cubic HoTl(110)/fcc Cu(100) junction, lattice match 3 | r²SCAN+rVV10 | work per unit area to separate the interface into two free surfaces: 2.52 J/m^2 | minimum distance across the interface d_min: 2.72 Å | Φ(HoTl) − Φ(Cu): -0.782 eV
monoclinic Ba₃As₁₄(011)/hexagonal MoSe₂(0001) junction | r²SCAN+rVV10 | work per unit area to separate the interface into two free surfaces: 0.142 J/m^2 | minimum distance across the interface d_min: 2.96 Å | interface dipole Δ: -0.270 eV
orthorhombic CuTe(001)/hexagonal Mg(101̄1) junction | r²SCAN+rVV10 | work per unit area to separate the interface into two free surfaces: 0.723 J/m^2 | minimum distance across the interface d_min: 2.90 Å | Φ(CuTe) − Φ(Mg): 0.708 eV
I-42m Zr3GeO8(101) on Fm-3m Li2Te(110) | r²SCAN+rVV10 | work per unit area to separate the interface into two free surfaces: 1.21 J/m^2 | minimum distance across the interface d_min: 1.87 Å | interface dipole Δ: -1.15 eV